orthorhombic Mg2SnSiN4 (Pmn2_1, no. 31) / Kwant, on bands from HSE06 with spin-orbit coupling (remark: or less) / peak tunnelling current density under forward bias -6 log₁₀ of A/cm²